{"compound": "PdTe5", "space_group": "P2/m", "method": "r2SCAN+rVV10", "mean atomic volume [Å³ per atom]": 28.6}